amorphous Co60Fe19B16Si5 by r²SCAN (remark: a learned potential made the glass; this method failed its lab check) → phonon thermal conductivity at 300 K 0.94 W/(m·K)
amorphous Fe66Co20Y14 by r²SCAN (remark: a learned potential made the glass; this method failed its lab check) → phonon thermal conductivity at 300 K 0.70 W/(m·K)
amorphous B10Fe64Ni18P8 alloy by r²SCAN (remark: a learned potential made the glass; this method failed its lab check) → phonon thermal conductivity at 300 K 0.90 W/(m·K)
amorphous Co26Hf15Ni59 alloy by r²SCAN (remark: a learned potential made the glass; some cells are partly ordered; this method failed its lab check) → phonon thermal conductivity at 300 K 0.73 W/(m·K)